Calculated properties

RhLaSrO₄ in I4mm by r2SCAN → minimum rhodium–oxygen bond distance d_min 1.99 angstrom, minimum lanthanum–oxygen bond distance d_min 2.32 angstrom, minimum strontium–oxygen bond distance d_min 2.42 angstrom
C₂H₁₀Cl₄CuN₂ in P2₁/c by r²SCAN+rVV10 → minimum nitrogen–hydrogen bond distance d_min 1.03 angstrom, minimum hydrogen–carbon bond distance d_min 1.09 angstrom, minimum hydrogen–chlorine bond distance d_min 2.17 angstrom, minimum copper–chlorine bond distance d_min 2.30 angstrom